RbFe2Se3 (Cmcm), at 600 K by r2SCAN+rVV10 → ω at 50% κ_ph accumulation 42 cm⁻¹, ω at 90% κ_ph accumulation 192 cm⁻¹
La3ZnAl (Cmcm) by r²SCAN → D(E_F) 0.68 per eV per atom
Rh2FeAl (P4/mmm) by r²SCAN → Rh 4d orbital occupancy per atom 8.5, occupied Rh 4d band center relative to the Fermi level -3.25 eV, Fe 3d orbital occupancy per atom 6.4, occupied Fe 3d band center relative to the Fermi level -4.08 eV, Al 3p orbital occupancy per atom 2.2, occupied Al 3p band center relative to the Fermi level -4.35 eV
MnZn6 (R-3m) by r²SCAN → bare plasma frequency ω_pl 5.18 eV, root-mean-square Fermi velocity 7.60 ×10⁵ m/s, bulk resistivity × electron mean free path 14.9 ×10⁻¹⁶ Ω m², smallest intraband plasma frequency 3.40 eV, Drude plasma energy (maximum over directions) 5.87 eV, figure of merit ρλ along the optimal transport axis 11.8 ×10⁻¹⁶ Ω m²
Ag25Ge2 (Immm), dopants close together by LDA (remark: doubtful: it includes the strain energy of another functional's geometry) → E_int of the pair (< 0 for attraction) -0.054 eV
Ba3GeO5 (P4/ncc), (100) surface plane, outermost layer Ba, subsurface O, from the bulk band edges by r²SCAN → E_vac − E_CBM -1.65 eV
Pr3Mn4Sn4 (Immm) by r²SCAN → rigidity modulus 45.5 GPa, modulus of elasticity in tension 112 GPa, Poisson ratio (ν) 0.23, ρ 6.99 g/cm3, bulk modulus B 68.6 GPa, universal anisotropy index A^U 0.29
LiYS2 (R-3m) by r²SCAN → static k value 18.4